When Co2B (I4/mcm) is measured, the Sommerfeld coefficient is 13.401 mJ/(mol K²). PBEsol+DMFT predicts that tetragonal dicobalt boride (Co2B) (I4/mcm, no. 140) has an electronic heat capacity coefficient γ of 32.70 mJ/(mol K²).
PBEsol+DMFT gives Fe2Se3 (R-3c) an electronic heat capacity coefficient γ of 8.430 mJ/(mol K²).
PBEsol+DMFT gives trigonal Mo2Si (P-3m1, no. 164) an electronic heat capacity coefficient γ of 4.842 mJ/(mol K²).
PBEsol+DMFT gives orthorhombic Al6Co5Pt (Cmmm, no. 65) an electronic heat capacity coefficient γ of 38.64 mJ/(mol K²).
PBEsol+DMFT gives Hf5Mn4Cu (P4/mmm) (-2.4% uniaxial strain along [110]) an electronic heat capacity coefficient γ of 43.67 mJ/(mol K²).
PBEsol+DMFT gives cubic CuCo (Pm-3m, no. 221) (P = 10 GPa) an electronic heat capacity coefficient γ of 39.56 mJ/(mol K²).
PBEsol+DMFT gives orthorhombic IrCo5V6 (Immm, no. 71) an electronic heat capacity coefficient γ of 153.0 mJ/(mol K²).
PBEsol+DMFT predicts that monoclinic VNbHfN3 (Cm, no. 8) has an electronic heat capacity coefficient γ of 10.740 mJ/(mol K²).
PBEsol+DMFT predicts that tetragonal TaNi (P4/nmm, no. 129) has an electronic heat capacity coefficient γ of 2.862 mJ/(mol K²).
PBEsol+DMFT predicts that tetragonal Zn2WTi3 (P4/mmm, no. 123) has an electronic heat capacity coefficient γ of 12.120 mJ/(mol K²).
PBEsol+DMFT gives gamma′-Co3Ti (under biaxial strain of -1.5% in the (001) plane) an electronic heat capacity coefficient γ of 22.872 mJ/(mol K²).
PBEsol+DMFT predicts that tetragonal Ir3Co (P4/mmm, no. 123) has an electronic heat capacity coefficient γ of 16.444 mJ/(mol K²).
PBEsol+DMFT gives cubic PtNi4Ti (F-43m, no. 216) (P = 10 GPa) an electronic heat capacity coefficient γ of 20.232 mJ/(mol K²).
PBEsol+DMFT predicts that monoclinic SnTiS3Se (Pm, no. 6) has an electronic heat capacity coefficient γ of 3.168 mJ/(mol K²).
PBEsol+DMFT gives orthorhombic NbTa2TiO8 (C222, no. 21) an electronic heat capacity coefficient γ of 17.81 mJ/(mol K²).
PBEsol+DMFT predicts that tetragonal PtRh3 (I4/mmm, no. 139) has an electronic heat capacity coefficient γ of 16.256 mJ/(mol K²).